At the r²SCAN + SOC level, Hf6MnIn2 (P-62m, no. 189) shows an orbital moments (spins along c, Mn) of -0.042 μB and an orbital moments (spins along a, Mn) of -0.040 μB.

At the r²SCAN + SOC level, VHO (F-43m, no. 216) shows an orbital moments (spins along a, V) of -0.021 μB.

At the r²SCAN + SOC level, TiNiPtGa (I-4m2, no. 119) shows an orbital moments (spins along a, Ni) of 0.022 μB.

At the r²SCAN + SOC level, Fr2NaMoCl6 (Fm-3m) shows an orbital moments (spins along c, Mo) of -0.057 μB and an orbital moments (spins along a, Mo) of -0.056 μB.

According to r²SCAN + SOC, Zr2Cr3Si (Cmcm, no. 63) has an orbital moments (spins along a, Zr) of -0.008 μB.

According to r²SCAN + SOC, V2CrCoIr2Al2 (P-4m2, no. 115) has an orbital moments (spins along a, Cr) of 0.024 μB.

According to r²SCAN + SOC, Co4NiPt (Pmmm, no. 47) has an orbital moments (spins along c, Ni) of 0.055 μB and an orbital moments (spins along b, Ni) of 0.049 μB.

According to r²SCAN + SOC, Co2Rh2Ir3 (C2/m) has an orbital moments (spins along b, Rh) of -0.011 μB.